NiSc2Se5 [Cm] was studied in PET-OMat, harmonic, on a structure that the potential relaxed and DFT didn't, where its first phononic band gap edge ratio from a machine-learned interatomic potential (upper/lower, 1 when there is no gap) equals 1, its zero-point energy from a machine-learned potential equals 29.1 meV atom⁻¹ and its vibrational entropy at 298 K from a machine-learning potential equals 280.8 J/(mol K).

Within a learned potential, harmonic, on a structure that the potential relaxed and DFT didn't, Sc2Co2GeSi [Pmc21] (element: Ge) is found to have a first phononic band gap edge ratio from a machine-learned interatomic potential (upper/lower, 1 when there is no gap) of 1.09, a zero-point energy from a machine-learned potential of 42.4 meV atom⁻¹, a vibrational entropy at 298 K from a machine-learning potential of 153.6 J/(mol K), a centroid of the Ge partial VDOS from a machine-learned force field (MLFF) of 197 cm-1 and a 1D u_rms (Ge, 298 K, ML potential) of 0.067 Å.

Within PET-MAD, harmonic, on a structure that the potential relaxed and DFT didn't, Lu2SnO4 [C2/c] is found to have a first phononic band gap edge ratio from a machine-learned interatomic potential (upper/lower, 1 when there is no gap) of 1.07, a zero-point energy from a machine-learned potential of 54.2 meV atom⁻¹ and a vibrational entropy at 298 K from a machine-learning potential of 170.8 J/(mol K).

Ca4Al6O13 [I-43m] was studied in a learned potential, harmonic, on a structure that the potential relaxed and DFT didn't, where its first phononic band gap edge ratio from a machine-learned interatomic potential (upper/lower, 1 when there is no gap) equals 1.06, its zero-point energy from a machine-learned potential equals 81.3 meV atom⁻¹ and its vibrational entropy at 298 K from a machine-learning potential equals 382 J/(mol K).

Within PET-MAD, harmonic, on a structure that the potential relaxed and DFT didn't, BaPd3Si5 [R3m] is found to have a first phononic band gap edge ratio from a machine-learned interatomic potential (upper/lower, 1 when there is no gap) of 1.04, a zero-point energy from a machine-learned potential of 39.3 meV atom⁻¹ and a vibrational entropy at 298 K from a machine-learning potential of 267.3 J/(mol K).

Within PET-MAD, harmonic, on a structure that the potential relaxed and DFT didn't, RuAl2Sn4 [C2] is found to have a first phononic band gap edge ratio from a machine-learned interatomic potential (upper/lower, 1 when there is no gap) of 1, a zero-point energy from a machine-learned potential of 32.8 meV atom⁻¹ and a vibrational entropy at 298 K from a machine-learning potential of 246.4 J/(mol K).

Within PET-MAD, harmonic, on a structure that the potential relaxed and DFT didn't, ZrSeF2 [P-1] is found to have a first phononic band gap edge ratio from a machine-learned interatomic potential (upper/lower, 1 when there is no gap) of 1.02, a zero-point energy from a machine-learned potential of 45.1 meV atom⁻¹ and a vibrational entropy at 298 K from a machine-learning potential of 109.2 J/(mol K).

Within a learned potential, harmonic, on a structure that the potential relaxed and DFT didn't, Ba2Pd7 [R-3m] is found to have a first phononic band gap edge ratio from a machine-learned interatomic potential (upper/lower, 1 when there is no gap) of 1, a zero-point energy from a machine-learned potential of 22.2 meV atom⁻¹ and a vibrational entropy at 298 K from a machine-learning potential of 372.6 J/(mol K).

Gd2Mg2O5 [P-3m1] was studied in PET-OMat, harmonic, on a structure that the potential relaxed and DFT didn't, where its first phononic band gap edge ratio from a machine-learned interatomic potential (upper/lower, 1 when there is no gap) equals 1, its zero-point energy from a machine-learned potential equals 58.6 meV atom⁻¹ and its vibrational entropy at 298 K from a machine-learning potential equals 190.8 J/(mol K).

Cr2VO5 [P-1] was studied in PET-OMat, harmonic, on a structure that the potential relaxed and DFT didn't, where its first phononic band gap edge ratio from a machine-learned interatomic potential (upper/lower, 1 when there is no gap) equals 1, its zero-point energy from a machine-learned potential equals 73.8 meV atom⁻¹ and its vibrational entropy at 298 K from a machine-learning potential equals 120.0 J/(mol K).

ScTi2N3 [P-3m1] was studied in a learned potential, harmonic, on a structure that the potential relaxed and DFT didn't, where its first phononic band gap edge ratio from a machine-learned interatomic potential (upper/lower, 1 when there is no gap) equals 1.16, its zero-point energy from a machine-learned potential equals 76.9 meV atom⁻¹ and its vibrational entropy at 298 K from a machine-learning potential equals 82.8 J/(mol K).

Sc4Ni2In3Si [Amm2] was studied in PET-OMat, harmonic, on a structure that the potential relaxed and DFT didn't, where its first phononic band gap edge ratio from a machine-learned interatomic potential (upper/lower, 1 when there is no gap) equals 1.06, its zero-point energy from a machine-learned potential equals 30.0 meV atom⁻¹ and its vibrational entropy at 298 K from a machine-learning potential equals 349 J/(mol K).